Computed values

Formula & Symmetry & Theory & Result \\
\hline
IrGe & P63/mmc & r2SCAN+SOC & cell volume V (Z = 2) 64.81 Å³ \\
InGaPSb & R3m & PBEsol & cell volume V (hexagonal axes) 322.8 Å³; number of formula units Z 3 \\
CaCu2GeSe4 & I-42m & r²SCAN & cell volume V 383.4 Å³; number of atoms in the cell 16 \\
EuGe2-type calcium disilicide & P$\bar{3}$m1 & rev-vdW-DF2 & cell volume V (Z = 1) 63.60 Å³; volume per atom 21.20 Å³ \\